We ran r2SCAN meta-GGA on Ta5WCo4 [P4/mmm] and found that its unit cell volume (Z = 1) is 146.1 Å³ and its volume per atom is 14.61 Å³. When Ge2P2S [Cmc21] is calculated with r2SCAN meta-GGA, the volume of the unit cell (Z = 4) is 437.4 Å³. When KCdCO3F [P-6m2] is calculated with r2SCAN meta-GGA, the volume of the unit cell is 98.06 Å³ and the number of formula units Z is 1. We ran MS-B86bl on cubic Laves phase ZrFe2 and found that its unit-cell volume (Z = 8) is 346.8 Å³. We ran PET-OMAD-S (machine-learned potential) on TiCu3Al2 [P63/mmc] and found that its unit cell volume (12 atoms) is 160.1 Å³ and its volume per atom is 13.34 Å³. When rutile SnO2 [P42/mnm] is calculated with GGA-PBEsol, the volume of the unit cell (Z = 2) is 72.69 Å³. When HAlTeO5 [C2/c] is calculated with MACE-MPA-0 (machine-learned potential), the volume of the unit cell (32 atoms) is 390.5 Å³ and the volume per atom is 12.20 Å³. We ran r2SCAN meta-GGA on MgMnSi [P4/nmm] and found that its unit cell volume is 100.2 Å³, its number of atoms in the cell is 6 and its volume per atom is 16.70 Å³. When Hg(IO3)2 [P21] is calculated with r2SCAN+rVV10, the unit cell volume (Z = 2) is 278.5 Å³. We ran PBE+D3 on Ag2Se [Pn-3m] (remark: doubtful) and found that its cell volume V (6 atoms) is 177.7 Å³ and its volume per atom is 29.61 Å³. We ran PET-OMAD-S (machine-learned potential) on SrLaAgSSe2 [Cmcm] and found that its conventional cell volume (24 atoms) is 607.7 Å³. When Nb6RhSb [Pm-3] is calculated with r2SCAN meta-GGA, the cell volume (Z = 1) is 142.0 Å³ and the volume per atom is 17.75 Å³.